First-principles data

1. Cu3Zn2 in Fdd2: DFT-r2SCAN energy above the convex hull 16 meV atom⁻¹, cohesive energy of the solid 3.01 eV atom⁻¹, N(E_F) 0.22 per eV per atom, band value of the electronic specific heat coefficient 2.55 mJ/(mol K²), theoretical density 8.68 g/cm³
2. Ni12ZnSb3 in P4/mmm: DFT-r2SCAN energy above the convex hull 20 meV atom⁻¹, cohesive energy of the solid 4.17 eV atom⁻¹, N(E_F) 0.63 per eV per atom, band value of the electronic specific heat coefficient 23.8 mJ/(mol K²), theoretical density 9.68 g/cm³, formation energy E_f calculated with spin–orbit coupling (SOC) -0.105 eV atom⁻¹
3. CsCl-type CoSi in Pm-3m, +0.5% uniaxial strain along [111]: PBEsol+DMFT electronic heat capacity coefficient 6.530 mJ/(mol K²) [lab value: unstrained CoSi (P213): Sommerfeld coefficient = 1.3 mJ/(mol K²)]
4. ScNb3Ru4 in #47: DFT-r2SCAN energy above the convex hull 52 meV atom⁻¹, cohesive energy of the solid 6.46 eV atom⁻¹, N(E_F) 0.84 per eV per atom, band value of the electronic specific heat coefficient 15.76 mJ/(mol K²), theoretical density 9.53 g/cm³